First-principles data

| crystal | space group | method | result |
|---|---|---|---|
| Mg4Pt2AgAu | R-3m | r2SCAN | energy above the hull (EAH) 10 meV/atom; cohesive energy E_c 3.72 eV/atom; Fermi-level density of states 0.30 per eV per atom; bare Sommerfeld coefficient 5.76 mJ/(mol K²); crystallographic density D_x 9.97 g cm⁻³; ΔE_f with SOC -0.641 eV/atom |
| Sm2O2Se | P-3m1 | r2SCAN | constant-volume heat capacity (Cv, 50 K) 26.5 J/(mol K); constant-volume heat capacity (Cv, 100 K) 60.5 J/(mol K); constant-volume heat capacity (Cv, 200 K) 95.0 J/(mol K); constant-volume heat capacity (Cv, 298 K) 109.0 J/(mol K); constant-volume heat capacity (Cv, 600 K) 120.5 J/(mol K); constant-volume heat capacity (Cv, 1000 K) 123.0 J/(mol K) |